Computed values

CaU2O2Cl10 (P-1) | r2SCAN+rVV10 | volume of the unit cell: 394.6 Å³ | number of atoms in the cell: 15
GaB3NPAs2 (Cm, No. 8) | r²SCAN | volume of the unit cell (Z = 2): 203.2 Å³
Zr3Ru4In (Im-3m) | r²SCAN | unit cell volume: 270.9 Å³ | number of formula units Z: 2
MnGe2S4 (R-3m, No. 166) | r2SCAN+rVV10 | unit cell volume (hexagonal axes, 21 atoms): 394.0 Å³
Ra2Cu3O4Br2 (I4/mmm, No. 139) | r2SCAN+U | cell volume V (Z = 2): 486.0 Å³
In3N (R-3c) | r²SCAN | volume of the conventional unit cell (hexagonal axes, Z = 6): 469.0 Å³ | volume per atom: 19.54 Å³
CsNaZnO2 (C2/c, No. 15) | r²SCAN | volume of the conventional unit cell (20 atoms): 330.6 Å³
Co3PdNi4 (C2/m) | EAM (force field) | cell volume: 185.0 Å³ | number of atoms in the cell: 16
MnFeO4 (P2/c, No. 13) | r2SCAN+U | unit cell volume (Z = 2): 114.2 Å³
rhombohedral cesium germanium tribromide | B3PW91 | volume of the conventional unit cell (hexagonal axes): 583.3 Å³ | number of atoms in the cell: 15
AgCuSc2Se4 (I-42m) | HSE06 | unit cell volume (Z = 2): 418.2 Å³
Pb2AsVO6 (Pmm2, No. 25) | GGA-PBE | unit cell volume: 149.9 Å³ | number of atoms in the cell: 10